Crystal & Symmetry & Method & Result \\
\hline
NbMoN2 & Pmm2 & GGA-PBEsol & volume of the conventional unit cell (4 atoms) 41.04 Å³; volume per atom 10.26 Å³ \\
Ti2Nb5 & C2/m & GGA-PBE & volume of the conventional unit cell (Z = 2) 250.2 Å³ \\
tetragonal NbTi$_2$Mo$_5$ & I4/mmm & PET-OMAD-S (machine-learned potential) & volume of the conventional unit cell 248.1 Å³; number of formula units Z 2 \\
double perovskite Ca$_2$AlNbO$_6$ & - & revPBE+D3 & volume of the conventional unit cell 221.6 Å³; number of formula units Z 2; volume per atom 11.08 Å³ \\